Calculated properties

Crystal  Space group  Functional  Remark  Formation energy [eV/atom]
Ca5Tl4Sn  P4/mmm  AM05  doubtful: it includes the strain energy of another functional's geometry  -0.49
Pd2GeO6  C2/m  r²SCAN+rVV10  -  -0.90